DFT results

1. Y-Fe-In compound YFeIn (C2/m): r2SCAN maximum spin moment within an atomic sphere 2.43 Bohr magnetons
2. AsCl6Cu2Tl (R-3): r2SCAN+rVV10 computed bandgap 1.9 eV
3. SiAs4Te7 (P-3m1): r2SCAN+D4 elastic shear modulus 25 GPa, modulus of elasticity in tension 61 GPa
4. barium cobalt zinc phosphide BaCoZnP (P4/nmm): r2SCAN+rVV10 plasma frequency 4.55 eV, RMS Fermi velocity 6.02 ×10⁵ m/s, product of resistivity and mean free path 16.2 ×10⁻¹⁶ Ω m², minimum plasma energy ħω_p 1.99 eV, highest plasma frequency ωp in any direction 5.40 eV, resistivity–mean free path product along the best axis 12.0 ×10⁻¹⁶ Ω m²
5. calcium vanadium nitride Ca3VN3 (Cmcm): HSE06 with spin–orbit coupling intrinsic Seebeck coefficient along the a axis at 900 K -1181 μV/K, Seebeck tensor component Sbb at 900 K without doping -1145 μV/K, thermopower S (undoped, c direction, 900 K) -156 μV/K
6. sodium thallium silver chloride Na3Tl3AgCl8 (C2/m): r2SCAN+rVV10 Bader volume averaged over Na sites 9.1 Å³, Bader volume averaged over Tl sites 31.1 Å³, Bader volume averaged over Ag sites 16.9 Å³, Bader volume averaged over Cl sites 32.1 Å³
7. ClF4Fr (Immm): HSE06 computed minimum vertical gap between the valence and conduction bands 5.53 eV, computed electronic band gap Eg with SOC included 5.50 eV, computed minimum vertical band gap in the presence of SOC 5.50 eV
8. Cs2O19Si8Zn2 (C2): r2SCAN shifted to the HSE06 gap zero-frequency electronic refractive index 1.58, high-frequency relative permittivity 2.51, real part of the complex refractive index at 589 nm 1.59, Δn (long-wavelength limit) 0.011, birefringence at 589 nm 0.011, νd 75
9. Ce3Ga3Ge2O10S3 (P-62c), on the r2SCAN structure: B3LYP computed bandgap 3.3 eV
10. magnesium titanium nitride MgTiN2 (R-3m): HSE06 with spin–orbit coupling a-axis electrical conductivity per relaxation time σ/τ of the undoped material at 600 K 4.5e-05 ×10¹⁸ per Ω m s, a-axis electrical conductivity per relaxation time σ/τ of the undoped material at 900 K 0.0054 ×10¹⁸ per Ω m s, σcc/τ at zero doping and T = 600 K 2.1e-05 ×10¹⁸ per Ω m s, σcc/τ at zero doping and T = 900 K 0.0028 ×10¹⁸ per Ω m s
11. H2Lu2SeTe (P-6m2), 2/2 superlattice: TM volume 16 Å3/atom
12. ordered CsIn0.5Al0.5F3 (Fm-3m): HSE06 computed minimum vertical gap between the valence and conduction bands 5.74 eV, computed electronic band gap Eg with SOC included 5.38 eV
13. Sr-In-Sn compound Sr6In5Sn (Cmmm), tin-119 Mössbauer spectra: r2SCAN Sn Mössbauer shift δ (w.r.t. CaSnO3 or SnO2) 2.14 mm/s, ΔEQ(Sn) -0.42 mm/s, principal component of the electric field gradient at the tin site 5.11 ×10²¹ V/m², tin electric field gradient (EFG) asymmetry parameter 0.01
14. Ca-Sn compound Ca3Sn (Pm-3m): HISS lowest zone-center optical phonon frequency (negative if imaginary) 96.34 cm-1
15. Zn5Ga3 (Cmmm): r2SCAN Im ε_inter at ħω = 0.5 eV 92, Im ε_inter at ħω = 0.75 eV 37, Im ε_inter at ħω = 1 eV 20, Im ε_inter at ħω = 1.25 eV 25, Im ε_inter at ħω = 1.5 eV 18, Im ε_inter at ħω = 2 eV 27
16. InAl4As4Sb (I-4m2): PBEsol (remark: doubtful) ε∞ (isotropic average) 11.03, long-wavelength index of refraction (isotropic average) 3.321
17. Zr-Nb-W compound ZrNb14W (Cmmm): r2SCAN Im ε_inter at ħω = 3 eV 18, Im ε_inter at ħω = 5 eV 20
18. Pd-Ga-Sn compound Pd4GaSn2 (P1): r2SCAN NN Pd–Ga separation 2.46 Å, NN Pd–Sn separation 2.65 Å
19. dysprosium bismuth bromide DyBiBr6 (C2): rev-vdW-DF2 (remark: 4f moments left out) magnetic moment per atom 0.0 Bohr magnetons per atom
20. potassium calcium yttrium bromide KCa2YBr8 (P2/m): r2SCAN+rVV10 effective mass of electrons 4.70 m0
21. Ca5Pd6Ge6 (Im-3m): r2SCAN total e–ph coupling constant 0.25, relative contribution of the three lowest phonon branches to λ 5 %, critical temperature for superconductivity 0.00 K, anisotropic Tc 0.00 K, renormalized Sommerfeld coefficient γ0(1 + λep) 14 mJ/(K² mol of formula units), total density of states at EF (spin up + spin down) 0.29 per eV per atom
22. cesium thallium cobalt chloride CsTlCoCl6 (C2): r2SCAN+U+rVV10 me* at 2° from a 1.9 m0, me* at 2° from the ab-plane normal 2.4 m0, me* along b 3.1 m0
23. Y-Ni-Au compound Y4NiAu3 (Pmm2): r2SCAN bulk modulus K 88 GPa
24. ordered In0.5Ga0.5 (Pmmm): r2SCAN volume 22 Å3/atom
25. barium silver aluminum sulfide Ba2AgAlS4 (P21/c): r2SCAN+rVV10 E_hull 0.0 meV per atom, E_coh 4.69 eV atom⁻¹, crystallographic density Dx 4.41 g/cc
26. Hf-Ti-Al compound HfTi2Al4 (I4/mmm): PBEsol+DMFT long-time d-shell moment in the paramagnet (maximum over sites) 0.249 Bohr magnetons, maximum equal-time d-shell moment 1.664 Bohr magnetons, QP mass enhancement 1.183
27. chromium tantalum selenide Cr2TaSe6 (C2/m): r2SCAN+rVV10 C46 14.8 GPa
28. BeSiAsP (Cc), (010) surface, ending in BeP over SiAs: r2SCAN computed forbidden gap width at the crystal surface 0.68 eV
29. N2STh2 (P-3m1): r2SCAN E_hull 0.0 meV per atom, E_coh 7.16 eV atom⁻¹, crystallographic density Dx 8.96 g/cc, formation energy with SOC -2.271 eV atom⁻¹; vs measured: density 9.04 g/cm³ (Ce2O2S type, X-ray density, X-ray diffraction)
30. Ca(VO)2(PO4)2·4H2O (P1): r2SCAN+U enthalpy of formation -2.0 eV atom⁻¹
31. Ca2MnN3 (C2/c): r2SCAN bulk modulus K 101 GPa
32. bismuth iron telluride Bi2FeTe4 (Pnma): r2SCAN bulk modulus K 26 GPa